DFT results

1. Ce₂AlGe₆ in #12: r2SCAN elastic constant C11 130 GPa, elastic constant C12 61.5 GPa, elastic constant C13 36.4 GPa, elastic constant C22 119 GPa, elastic constant C23 35.3 GPa, elastic constant C33 146 GPa
2. C2/m Y2Si2O7(010) on I4/mmm BaO2(110): r2SCAN+rVV10 work of interfacial separation 1.41 J/m^2, minimum distance across the interface d_min 2.35 angstrom, interfacial dipole shift 0.578 eV
3. Cu2ZnO2 in Pca21: r2SCAN magnetic moment per atom 0.00 μB per atom
4. Sc8Ni2Rh in C2/m: r2SCAN unscreened Drude plasma energy 1.81 eV, minimum Drude plasma frequency over polarization directions 1.38 eV, energy of the lowest plasmon mode 13.02 eV, solar-weighted absorptance of an optically thick sample 48 %, visible light transmittance of a 10 nm film 29 %, spectral width of the indefinite-permittivity range 0.00 eV
5. Ba₃In(BO₃)₃ in #148, T = 300 K: r2SCAN single-grain lattice thermal conductivity κl (a axis, 100 nm grain) 1.7 W m-1 K-1, b-axis κph within one 100 nm crystallite 1.7 W m-1 K-1, lattice contribution to the thermal conductivity along c within one grain of size 100 nm 2.1 W m-1 K-1
6. RhCu₅ (101̄0) in #155, 3.8 Å thick layer: r2SCAN+SOC mean density of states in a window of roughly ±0.2 eV centred on EF 0.636 states/eV per atom
7. Ag₂PdO₂ in #71: HSE06 electronic contribution to the dielectric constant 7.61, n 2.76, double refraction 0.251, R (below Eg) 0.219, electronic polarisability 11.2 Å³ per formula unit
8. RbHClF in #46: r2SCAN energy spacing of the two uppermost valence bands 0.06 eV
9. Ta₄WMn₅ in #123: r2SCAN Ta-5d N(EF) per eV per Ta atom 0.17, W-5d N(EF) per eV per W atom 0.41, Mn-3d N(EF) per eV per Mn atom 0.28
10. amorphous Si₆₃N₃₇ (2.671 g/cm3): r2SCAN with HSE06's shift (remark: a learned potential made the glass; this method failed a lab check: refractive index) refractive index at 633 nm 3.227
11. PdTe₂ in #58: r2SCAN+rVV10 Vzz at the Pd nucleus 1.51 ×10²¹ V/m², asymmetry parameter of the electric field gradient at Pd 0.36, absolute value of the nuclear quadrupole coupling constant of palladium 24.0 MHz, highest Pd NQR frequency 7.04 MHz, Vzz at the Te nucleus 33.0 ×10²¹ V/m², asymmetry parameter of the electric field gradient at Te 0.57
12. η-carbide Mo₆Ni₆C: r2SCAN Vzz at the Mo nucleus 4.92 ×10²¹ V/m², asymmetry parameter of the electric field gradient at Mo 0.04, absolute value of the nuclear quadrupole coupling constant of molybdenum 2.62 MHz, highest Mo NQR frequency 0.785 MHz, Vzz at the C nucleus 0.00 ×10²¹ V/m²
13. SrMoO₄ in #63: r2SCAN elastic constant C11 105 GPa, elastic constant C12 13.0 GPa, elastic constant C13 13.2 GPa, elastic constant C22 111 GPa, elastic constant C23 22.9 GPa, elastic constant C33 124 GPa
14. Na₆Be₈O₁₁ in #2: r2SCAN mh at 16° to [001] 2.5 m₀, hole eff. mass (24° from [11̄1̄]) 6.8 m₀, effective hole mass along a direction tilted 24° from the normal to the b–c plane 16 m₀
15. NaOsO3 in Pnma: MACE-MPA-0 (machine-learned potential) lowest zone-center optical phonon frequency (negative if imaginary) 79.69 cm⁻¹
16. LiVOsSi in #216: r2SCAN ΔHf -0.55 eV per atom